First-principles data

Q: What does the study of adsorption in HSE06 (starting from r2SCAN's structures) give for the (10-10) surface of SrBe3O4 (P-62c)?
A: The E$_{ads}$(F) from HSE06 is 1.38 eV.